Computed values

AgPbFeF6 (P4_2nm) | r²SCAN+U | energy above the hull (EAH) 42 meV per atom | mass density 5.56 g/cc | formation energy with SOC -2.226 eV/atom
Na3ScCr2O6 (C2/m) | r²SCAN+U | energy above the hull (EAH) 15 meV per atom | mass density 4.08 g/cc